{"formula": "cubic Cu1 In1 Ir1 Ta1", "sg": "#216", "xc": "HSE06", "calculated Eg [eV]": 0.72}
{"formula": "triclinic BaTi₆O₁₃ (barium hexatitanate)", "sg": "#2", "xc": "GW (G₀W₀@r2SCAN)", "calculated Eg [eV]": 4.48}